Calculated properties

formula	space group	system	method	remark	unrelaxed formation energy [eV]	change of net moment [μB]
Ag3PSe4	Pmn21	neutral Se vacancy, site 2a at 0 0.81 0.07, Se-rich	DFT-r2SCAN	-	1.56	0.0
rhombohedral Rb4CdCl6	R-3c	neutral Cl-site vacancy (V_Cl), Cl-rich	r²SCAN+rVV10	-	4.38	1
cation-ordered rock-salt lithium orthoniobate	-	neutral Li-site vacancy (V_Li), Li-rich	DFT-r2SCAN	-	5.75	0.8
tetragonal Fe3Co4Al	P4/mmm	neutral Al-site vacancy (V_Al), Al-rich	DFT-r2SCAN	ends as Co on Al's site beside a vacancy of Co	3.66	1.8
monoclinic ordered CuAlTe1.5Se0.5	C2	neutral Se-site vacancy (V_Se), Se-rich	r²SCAN+rVV10	-	4.55	0.0
CeMgNi4	F-43m	neutral Ce vacancy, Ce-rich	DFT-r2SCAN	ends as Mg on Ce's site beside a vacancy of Mg	4.26	0.0
hexagonal EuHg3	P63/mmc	neutral Hg-site vacancy (V_Hg), Hg-rich	DFT-r2SCAN	-	0.80	0.0
monoclinic Cu2SiS3	-	neutral S-site vacancy (V_S), site 4a at 0.37 0.42 0.12, S-rich	DFT-r2SCAN	-	3.54	0.0
tetragonal zinc orthostannate (Zn2SnO4)	P4122	neutral O-site vacancy (V_O), site 8d at 0.01 0.26 0.76, O-rich	DFT-r2SCAN	-	4.64	0.0
cubic Sc4Ru7Ge6	Im-3m	neutral Ru-site vacancy (V_Ru), site 12d at 0.25 0 0.5, Ru-rich	DFT-r2SCAN	-	1.69	0.0
orthorhombic LaNiSn	Pnma	neutral La-site vacancy (V_La), La-rich	DFT-r2SCAN	-	3.41	0.0
monoclinic Bi2AsS2	C2/m	neutral As-site vacancy (V_As), As-rich	r²SCAN+rVV10	-	2.08	1